Simulation summary

At the DFT-HSE06 level, Ge$_{\mathrm{i}}$ migration in zinc-blende gallium monophosphide in F-43m (neutral) shows a ΔE$_m$ for 3D migration of 0.96 eV. At the DFT-r2SCAN level, the (110) surface of Co5Al3 in Cmmm (ending in half a plane of CoAl over CoAl and 2 Co) shows a local moment on the cobalt atoms nearest the surface of 1.61 Bohr magnetons.